Computed values

Compound  Symmetry  Method  Density of electronic states at ε_F [per eV per atom]
CaLaPt4  F-43m  r²SCAN  0.78
MnNi2CuN  P4/mmm  r²SCAN  0.37
ScPd2Al2  C2/m  r²SCAN  0.35
BaPtCuGa5  Imm2  r²SCAN  0.34
CuSbSe3  Cmc2_1  r2SCAN+rVV10  0.71
La2ScPt3Sn4  P-4m2  r²SCAN  0.39
SrPtZn2Al  Imm2  r²SCAN  0.45
PrNi4Cd  F-43m  r²SCAN  0.46
Sc3NiN  Cmcm  r²SCAN  0.64
Hf4Mn2In5  P2/m  r²SCAN  0.48
Ag2SbTeSe2  Cmc2_1  r2SCAN+rVV10  0.45
Ca2Ni3Si5  Ibam  r²SCAN  0.33
MnRhIrPt  Pmmm  r²SCAN  0.67
Ba2Pd4Ga3Ge  P-4m2  r²SCAN  0.53
YFe  P6_3/mmc  r2SCAN+rVV10  0.79
Na4AuSn  Fmmm  r²SCAN  0.38
Zr2Pt3Zn  P4mm  r²SCAN  0.37
Ag5Br4Cl2  C2/m  r2SCAN+rVV10  0.62
Ca5La  P4/mmm  r²SCAN  1.10
Hf3Ti2Rh3  Immm  r²SCAN  0.54
Ti2NbAl5  I4/mmm  r²SCAN  0.61
Ti4NbN4  I4/m  r²SCAN  0.43
Y3AsSe2  Immm  r²SCAN  0.39
ScTiGa2  P4/mmm  r²SCAN  0.66